Simulation summary

Crystal & Space group & Theory & Average frequency-normalised phonon broadening at 300 K at the r2SCAN+U level [%] \\
\hline
Cu2Ta4O11 & R-3c & Boltzmann equation in r2SCAN+U & 22.8 \\